Computed values

compound; space group; functional; remark; result
VCeSrO4; I4mm; r2SCAN+U; -; formation enthalpy -3.2 eV atom⁻¹
YSi2 (10-10) (P6/mmm)/BaO (100) (Fm-3m) junction; -; r2SCAN+rVV10; this method failed a lab check: work of separation; work of separation (WoS) 1.17 J/m2